Calculated properties

We ran GGA-PBEsol on Mg3CdF8 (Pmmm) and found that its cell volume is 145.5 Å³ and its number of formula units Z is 1.
When Sb4O5Cl2 (P2_1/c, #14) is calculated with r2SCAN+rVV10, the cell volume (Z = 2) is 425.7 Å³.
When WN (P6_3mc, #186) is calculated with LDA, the unit cell volume (Z = 2) is 45.14 Å³.
When ZnTiWO6 (P-31c, #163) is calculated with r²SCAN, the unit-cell volume is 195.8 Å³ and the number of atoms in the cell is 18.